DFT results

AuLaSe₂ (C2/m) (-3% isotropic strain within the (001) plane) was studied in r2SCAN, where its wavenumber of the lowest-lying optical phonon at the Brillouin zone centre (negative if imaginary) equals 40.24 cm⁻¹, its average high-frequency dielectric constant equals 7.210 and its isotropically averaged refractive index n(λ → ∞) equals 2.685.
Rh₂BaSb₂ (I4/mmm) was studied in r2SCAN, where its wavenumber of the lowest-lying optical phonon at the Brillouin zone centre (negative if imaginary) equals 79.45 cm⁻¹.
InNi₂U₂ (P4/mbm) (+2.4% isotropic strain within the (001) plane) was studied in r2SCAN, where its magnetic moment per atom equals 0.67 Bohr magnetons per atom.
Within r2SCAN+rVV10, AuNa₂Sb (Cmcm) is found to have an occupation n_5d per Au atom of 9.8, an occupied Au 5d band centre relative to the VBM of -4.06 eV, an occupation n_5s per Sb atom of 1.7, an occupied Sb 5s band centre relative to the VBM of -8.83 eV, an occupation n_5p per Sb atom of 4.3 and an occupied Sb 5p band centre relative to the VBM of -1.85 eV.